First-principles data

According to PET-OMAD-S (machine-learned potential), CuIn$_2$ intermetallic (C2/m) has a conventional cell volume of 120.3 Å³ and a number of formula units Z of 2.
According to DFT-r2SCAN, strontium phosphide (SrP$_7$) (P2$_1$/c) has a conventional cell volume (Z = 4) of 706.2 Å³ and a volume per atom of 22.07 Å³.
At the PET-OMat-S (machine-learned potential) level, Fe$_8$Sn intermetallic (I4/mmm) shows a conventional cell volume (Z = 2) of 217.1 Å³.
At the DFT-r2SCAN level, Ag$_2$AuIn$_4$Sn$_2$ intermetallic (I4/mmm) shows a conventional cell volume (18 atoms) of 439.7 Å³ and a volume per atom of 24.43 Å³.
At the MACE-MPA-0 (machine-learned potential) level, BaAg2As2 (I4/mmm) shows a conventional cell volume (Z = 2) of 240.0 Å³ and a volume per atom of 24.00 Å³.
According to DFT-r2SCAN, manganese rhodium telluride (MnRhTe) (F$\bar{4}$3m) has a conventional cell volume of 231.2 Å³ and a number of formula units Z of 4.
At the r2SCAN+rVV10 level, strontium magnesium phosphide (Sr$_3$Mg$_3$P$_4$) (Cmc2$_1$) shows a conventional cell volume (Z = 4) of 997.2 Å³ and a volume per atom of 24.93 Å³.
At the MS-PBEl level, lanthanum tin germanide (La$_2$SnGe$_2$) (P4/mbm) shows a conventional cell volume of 262.3 Å³ and a number of atoms in the cell of 10.
According to DFT-PBE, TiTa3O8 (P4/mmm) has a conventional cell volume (Z = 1) of 123.8 Å³.
At the optB86b-vdW level, Sb$_8$S$_3$ (R$\bar{3}$m) shows a conventional cell volume (hexagonal axes) of 915.1 Å³, a number of formula units Z of 3 and a volume per atom of 27.73 Å³.
According to HISS, Ca$_2$Sn$_3$Al intermetallic (P1) has a conventional cell volume (6 atoms) of 161.6 Å³.
According to r2SCAN0, rhombohedral LaAlO3 (R-3c) has a conventional cell volume (hexagonal axes, 30 atoms) of 321.9 Å³.
According to DFT-r2SCAN, Co5Al3 (Im-3m) has a conventional cell volume of 182.7 Å³ and a number of formula units Z of 2.
At the PET-OMat-S (machine-learned potential) level, PdPtGeSi (P2$_1$) shows a conventional cell volume of 132.1 Å³ and a number of atoms in the cell of 8.
At the DFT-r2SCAN level, sodium aluminum hydride (NaAlH$_4$) (I4$_1$/a) shows a conventional cell volume of 271.2 Å³ and a number of atoms in the cell of 24.
At the SevenNet-0 (machine-learned potential) level, inverse Heusler AlCoMn$_2$ (F$\bar{4}$3m) shows a conventional cell volume of 189.3 Å³ and a number of formula units Z of 4.
At the PET-OMAD-S (machine-learned potential) level, W3Zn2CdGe6 (Fmmm) shows a conventional cell volume (48 atoms) of 749.4 Å³.
According to DFT-r2SCAN, K$_4$Nb$_3$O$_{10}$H$_2$ (Amm2) has a conventional cell volume (Z = 2) of 464.0 Å³.
According to PET-OMAD-S (machine-learned potential), WIr intermetallic (I4$_1$/amd) has a conventional cell volume (Z = 4) of 118.5 Å³.
At the DFT-PBEsol level, nickel selenide (Ni$_2$Se$_3$) (R$\bar{3}$) shows a conventional cell volume (hexagonal axes) of 497.2 Å³, a number of atoms in the cell of 30 and a volume per atom of 16.57 Å³.
According to DFT (LDA), TiIrBi intermetallic (F$\bar{4}$3m) has a conventional cell volume of 237.5 Å³ and a number of atoms in the cell of 12.
At the r2SCAN+rVV10 level, stibiocolumbite (NbSbO$_4$) shows a conventional cell volume of 320.6 Å³ and a number of formula units Z of 4.
According to DFT-r2SCAN, VMn intermetallic (Pm$\bar{3}$m) has a conventional cell volume of 26.34 Å³, a number of formula units Z of 1 and a volume per atom of 13.17 Å³.
According to DFT-PBEsol, strontium thallium telluride (SrTl$_4$Te) (Cmcm) has a conventional cell volume of 766.3 Å³ and a number of formula units Z of 4.